CuLa<sub>2</sub>BaS<sub>4</sub> [Cmcm, #63] / r²SCAN+rVV10 / distance between the nearest copper and sulfur atoms: 2.34 angstrom / distance between the nearest lanthanum and sulfur atoms: 2.85 angstrom / distance between the nearest barium and sulfur atoms: 3.19 angstrom
Sr2NdBiO6 [P21/c] / r2SCAN meta-GGA / effective mass of electrons at an angle of 11° to the normal of the ab plane: 0.51 mₑ / m<sub>e</sub>* along b: 0.54 mₑ / effective electron mass at 11° to the a direction: 0.67 mₑ